Calculations on La3Hf2N6 in I4/mmm with PBEsol yield a cell volume V of 343.9 Å³ and a number of atoms in the cell of 22. Calculations on Mg4Hg2STe5 in P3m1 with PET-MAD-S 1.6 (machine-learned potential) yield a unit cell volume (Z = 1) of 310.9 Å³. With r²SCAN+U+rVV10, we obtain for CoSnO4 in Pbcn a cell volume V (24 atoms) of 245.3 Å³. With SevenNet-0 (machine-learned potential), we obtain for HfSnSe4 in R-3m, No. 166 a unit cell volume (hexagonal axes, Z = 3) of 450.9 Å³. Calculations on ZrTa3C4 in Pm-3m, No. 221 with PET-OMAD-S (machine-learned potential) yield a unit cell volume of 90.33 Å³ and a number of formula units Z of 1. Calculations on Sr4Bi3 in I-43d, No. 220 with PBEsol yield a volume of the conventional unit cell of 1011 Å³, a number of formula units Z of 4 and a volume per atom of 36.10 Å³. Calculations on PdNb2S6 in C2/m, No. 12 with r²SCAN+D3(BJ) yield a unit cell volume (Z = 2) of 345.6 Å³ and a volume per atom of 19.20 Å³. With PBEsol, we obtain for YHf2 in R-3m a cell volume (hexagonal axes) of 217.4 Å³ and a number of formula units Z of 3. Calculations on chalcopyrite cadmium silicon arsenide in I-42d, No. 122 with r²SCAN+rVV10 yield a cell volume of 378.1 Å³ and a number of atoms in the cell of 16. Calculations on Sc2Hf2O7 in Fd-3m, No. 227 with r²SCAN+D3(BJ) yield a cell volume V of 1044 Å³ and a number of formula units Z of 8. With PET-OMAD-S+D3(BJ) (machine-learned potential), we obtain for C8H6Br4 in P-1, No. 2 a unit cell volume (18 atoms) of 245.7 Å³. Calculations on ScLiGaAl in Pmmm, No. 47 with PBEsol yield a cell volume of 67.33 Å³, a number of atoms in the cell of 4 and a volume per atom of 16.83 Å³. With PBEsol, we obtain for MgCuZnO3 in P3m1, No. 156 a unit cell volume (6 atoms) of 69.51 Å³ and a volume per atom of 11.59 Å³. Calculations on Ge3Si3N8 in P-6 with PBE yield a unit-cell volume of 164.2 Å³, a number of formula units Z of 1 and a volume per atom of 11.73 Å³. Calculations on BaAl2AuZn in I4mm, No. 107 with PET-MAD-S 1.6 (machine-learned potential) yield a unit cell volume (Z = 2) of 225.5 Å³. Calculations on Ba3GaO5 in I4/mcm, No. 140 with r²SCAN yield a cell volume of 619.2 Å³, a number of formula units Z of 4 and a volume per atom of 17.20 Å³. With EAM (force field), we obtain for B2 PdCu a unit cell volume (Z = 1) of 27.31 Å³. With rev-vdW-DF2, we obtain for simple cubic tin a conventional cell volume of 30.66 Å³ and a number of atoms in the cell of 1. Calculations on In2B in P2_1/m, No. 11 with r²SCAN yield a unit cell volume (72 atoms) of 1567 Å³. With r²SCAN+D3(BJ), we obtain for SrYGa4 in F-43m a cell volume of 489.4 Å³ and a number of atoms in the cell of 24. With HSE06, we obtain for CaGa4O7 in C2/c, No. 15 a unit cell volume of 653.3 Å³ and a number of atoms in the cell of 48. With PBE, we obtain for T′-phase neodymium cuprate a unit-cell volume of 195.9 Å³ and a number of formula units Z of 2. Calculations on PtNi2Cu3 in R-3m, No. 166 with MACE-MPA-0 (machine-learned potential) yield a cell volume (hexagonal axes, Z = 6) of 440.1 Å³ and a volume per atom of 12.23 Å³. With LDA, we obtain for GaPbIO6 in P312, No. 149 a cell volume V of 122.9 Å³, a number of atoms in the cell of 9 and a volume per atom of 13.65 Å³.